Simulation summary

ordered In0.5Al0.5P0.5As0.5 in R3m / DFT (LDA) / unit-cell volume (hexagonal axes, 12 atoms): 281.2 Å³ / volume per atom: 23.43 Å³
double perovskite Ba2MnMoO6 / DFT-r2SCAN / unit-cell volume (Z = 4): 548.0 Å³
dhcp Co in P63/mmc / PET-OMat-S (machine-learned potential) / unit-cell volume: 43.39 Å³ / number of atoms in the cell: 4
CaCd3Se2Te2 in P3m1 / DFT-PBEsol / unit-cell volume (8 atoms): 263.0 Å³
MgCd2FeSn2O8 in P2221 / r2SCAN+U / unit-cell volume (28 atoms): 359.5 Å³
Na2Ca2IrO6 in C2/m / DFT-r2SCAN / unit-cell volume (22 atoms): 308.7 Å³
KBiO2 in P4mm / SevenNet-l3i5+D3(BJ) (machine-learned potential) (remark: doubtful: it relaxed to a cell whose proportions differ from the given one's by over 8%) / unit-cell volume (4 atoms): 70.61 Å³
NbTaCo2 in P4/mmm / DFT-PBE / unit-cell volume: 58.40 Å³ / number of atoms in the cell: 4
CuMnSeTe in Fmm2 / rev-vdW-DF2 (remark: not the ground state) / unit-cell volume: 353.9 Å³ / number of formula units Z: 4
Al4Co3Ru in Im-3m / DFT-r2SCAN / unit-cell volume (Z = 2): 189.4 Å³
CoAu4Cu5 in P3m1 / DFT-PBEsol / unit-cell volume (10 atoms): 141.1 Å³
BaSiP2 in C2/c / r2SCANh / unit-cell volume: 407.2 Å³ / number of atoms in the cell: 16
ordered AlP0.75Sb0.25 in Amm2 / vdW-DF3-opt2 / unit-cell volume: 362.7 Å³ / number of atoms in the cell: 16
BaTiS3 in P4mm / MACE-MPA-0 (machine-learned potential) / unit-cell volume: 114.2 Å³ / number of atoms in the cell: 5
CuCoS2 in P-6m2 / PBE+D3(BJ) / unit-cell volume (Z = 3): 189.3 Å³ / volume per atom: 15.78 Å³
CaRuO2Se in P4/mmm / DFT-PBE / unit-cell volume (5 atoms): 81.35 Å³
CdZnSe2 in P3m1 / DFT-PBE / unit-cell volume: 106.4 Å³ / number of formula units Z: 1
Hg2Cd in I4/mmm / rev-vdW-DF2 / unit-cell volume (Z = 2): 149.5 Å³
Zr3Ti2VNi2 in C2 / DFT-PBEsol / unit-cell volume: 259.8 Å³ / number of formula units Z: 2 / volume per atom: 16.24 Å³
cubic perovskite RbZnF3 in Pm-3m / DFT-PBEsol / unit-cell volume (5 atoms): 69.21 Å³
CsSmSnS3 in P21/m / r2SCAN+rVV10 / unit-cell volume (12 atoms): 386.6 Å³
ZrOTe in P4/nmm / OFR2 / unit-cell volume: 119.0 Å³ / number of atoms in the cell: 6
Heusler LiRhGa2 / revTPSS / unit-cell volume: 213.7 Å³ / number of formula units Z: 4
Al4PN2Sb in P-4m2 / r2SCAN+SOC / unit-cell volume (Z = 1): 128.9 Å³ / volume per atom: 16.11 Å³